Ti6ON5 (C2/m) / linear response in r2SCAN / electron-phonon interaction constant λ 0.89
Ba2Zn3In5 (Ibam) / linear response in r2SCAN / electron-phonon interaction constant λ 0.49
BaNiGe (Pnma, orthorhombic) / linear response in r2SCAN / electron-phonon interaction constant λ 0.52